First-principles data

D022 TaPd3 (space group I4/mmm), (114) surface
functional: r2SCAN
surface energy: 2.26 J/m2

Li7VN4 (space group P42/nmc)
functional: r2SCAN
band gap's slope at 300 K: -0.41 meV/K
band gap's zero point shift: -405 meV
band gap's shift at 300 K: -463 meV
band gap's change from 0 to 300 K: -58 meV
mean electronic permittivity: 4.60

FrPbSb (space group C2/m)
functional: r²SCAN+rVV10
calculated band gap: 0.00 eV

Li5Hg2Sn (space group I4/mmm)
functional: r²SCAN+rVV10
net moment: 0.00 μB/atom

KLi2IrH6 (space group P-3m1)
functional: SG4
lowest optical phonon at the zone centre (negative if imaginary): -335.9 cm⁻¹
mean electronic relative permittivity: 3.043
long-wavelength refractive index (mean over directions): 1.744
birefringence (extraordinary less ordinary index): -0.173

BaCo2(AsO4)2 (space group R-3), at 300 kelvin
functional: r²SCAN+U
lattice thermal conductivity within one 100 nm grain (a): 3.0 W/(m K)
lattice thermal conductivity within one 100 nm grain (b): 3.0 W/(m K)
lattice thermal conductivity within one 100 nm grain (c): 1.3 W/(m K)

skutterudite IrAs3
functional: r²SCANh
energy of formation: -0.55 eV/atom

TeF4(102) surface (space group P212121), F termination above half a layer of F, TeF3 (out of Te2F3), F, F, Te2F2 (out of Te2F3), F, half a layer of F and F and, on the other side, half a layer of F termination above F (out of Te2F3), Te (out of Te2F3), F, half a layer of F and F
functional: r²SCAN+rVV10
mean surface energy: 0.25 J/m²
mean tensile surface stress averaged over directions: 0.1 N/m

Cr2HfS4 (space group C2/m), at 300 kelvin
functional: r2SCAN
frequency below which heat is carried (50%): 50 cm-1
frequency below which heat is carried (90%): 133 cm-1

Zn(NH3)CO3 (space group Pna21), electrons
functional: r²SCAN + spin-orbit coupling
highest power factor over relaxation time (600 K): 9.1 ×10¹⁰ W/(m K² s)
highest power factor over relaxation time (900 K): 17 ×10¹⁰ W/(m K² s)

Cs3Sc2HfTe6 (space group C2/m)
functional: r²SCAN+rVV10
calculated band gap: 0.00 eV

RuBr3 (space group Pmmn)
functional: HSE06
calculated least direct gap: 1.33 eV
calculated band gap with spin-orbit coupling: 1.11 eV
calculated least direct gap with spin-orbit coupling: 1.31 eV

PtO2 on In2Se3-tet
functional: r²SCAN+rVV10 with HSE06 band edges
remark: this method failed a lab check: barrier for holes
hole barrier from the lower sheet into the upper: 2.563 eV

ZrAu2Zn6 (space group C2/m)
functional: r2SCAN
permittivity at 633 nm (ε1): -3.6
permittivity at 633 nm (ε2): 30

Fe2CoMn3 (space group P2/m)
functional: r2SCAN
remark: not the ground state; doubtful
density: 9.150 g/cm³
mean distance to the nearest neighbour: 2.417 Å
lattice constant a: 4.221 Å
lattice constant b: 2.423 Å
lattice constant c: 5.951 Å
β of the conventional cell: 90.40 °

Fm-3m Rh(111) on P63mc BeO(0001)A
functional: r²SCAN+rVV10
shortest distance across: 2.33 Å
interface dipole: 1.84 eV

ZrPd6Pt (space group P4/mmm)
functional: r2SCAN
unscreened plasma energy of free electrons: 4.08 eV
least unscreened plasma energy over polarisations: 3.70 eV
lowest plasmon: 8.73 eV
sunlight absorbed by an opaque piece: 38 %
daylight through a 10 nm film: 14 %
width of hyperbolic range: 0.00 eV

Ba2Ag5BiS6 (space group C2/m)
functional: r2SCAN
calculated least direct gap: 1.67 eV
calculated band gap with spin-orbit coupling: 0.98 eV

SrCuScSe2S (space group Cmcm), holes
functional: r²SCAN + spin-orbit coupling
remark: The undoped crystal's own electrons and holes change the coefficient by 10 μV/K or more up to 10¹⁸ per cm³ at 900 K, and the second set's often at heavier doping and lower temperature too. Those values hang on the gap, and on giving electrons and holes the same relaxation time. r2SCAN usually makes a gap too narrow. HSE06 gives these bands a gap of 1.57 eV
highest power factor over relaxation time (300 K): 5.7 ×10¹⁰ W/(m K² s)
highest power factor over relaxation time (600 K): 19 ×10¹⁰ W/(m K² s)
highest power factor over relaxation time (900 K): 33 ×10¹⁰ W/(m K² s)

LaPtSn (space group P31m), In_Sn, site fraction 1/9
functional: PBEsol
substitution energy: 0.12 eV

BaAu2Te2 (space group I41/amd)
functional: r²SCAN+rVV10
energy above hull: 101 meV/atom
cohesive energy: 3.75 eV/atom
density: 7.58 g/cm³
formation energy with spin-orbit coupling: -0.748 eV/atom

Fm-3m Al(100) on Pnnm OsAs2(101)
functional: r²SCAN+rVV10 with HSE06 band edges
remark: this method failed a lab check: a barrier's change between two metals on one substrate
electron barrier: 0.575 eV
hole barrier: 0.679 eV

GdY3V4O16 (space group C222)
functional: r2SCAN
mean Bader charge (Gd): 2.25 e
mean Bader charge (Y): 2.32 e
mean Bader charge (V): 2.27 e
mean Bader charge (O): -1.14 e

CuZnIn2 (space group Amm2)
functional: r2SCAN
mean Bader basin volume (Cu): 16.1 Å³
mean Bader basin volume (Zn): 16.2 Å³
mean Bader basin volume (In): 21.6 Å³

TiTaRe2 (space group P4/mmm)
functional: r2SCAN
net moment: 0.00 μB/atom

Ba2Ga (space group I4/mmm)
functional: r²SCAN+rVV10
exfoliation energy: 34.5 meV/Å²
exfoliation energy: 198 meV/atom
layer states at Fermi level: 0.58 per eV per atom
layer work function: 2.44 eV
layer thickness between outermost nuclei: 3.68 Å

Tl2CeNp2Se6 (space group C2/m)
functional: r²SCAN+rVV10
energy above hull: 43 meV/atom
cohesive energy: 4.67 eV/atom
density: 7.01 g/cm³
formation energy with spin-orbit coupling: -1.429 eV/atom

Cu13MoSi3S16 (space group P-43n)
functional: r2SCAN
states at the Fermi level per eV per atom of its element (Cu 3d): 0.46
states at the Fermi level per eV per atom of its element (Mo 4d): 0.25
states at the Fermi level per eV per atom of its element (Si 3p): 0.033
states at the Fermi level per eV per atom of its element (S 3p): 0.34

Ba2La2Cu2Se3S3 (space group Pm), +4.5% biaxial strain in the (001) plane
functional: PBEsol
volume: 28.5 Å³/atom

Fm-3m NaBr(100) on F-43m InP(100)
functional: r²SCAN+rVV10
work of separation: 0.51 J/m²
shortest distance across: 2.94 Å
interface dipole: -1.03 eV

La2Ir3CuGa4 (space group P-4m2), +2% biaxial strain in the (110) plane
functional: HSEsol
density of states within about 0.2 eV of the Fermi level: 0.550 states/eV per atom
energy relative to the unstrained cell: 3.648 meV/atom
mean in-plane stress, positive in tension: 1.440 GPa

Ca3Fe4Mo6O24 (space group P-1)
functional: r²SCAN+U shifted to the HSE06 gap
calculated onset above band gap: 0.21 eV
onset of direct absorption at 10 per μm: 4.18 eV
direct absorption at 589 nm: 5.2 per μm
efficiency of an ideal solar cell 0.5 μm thick by direct absorption: 22.5 %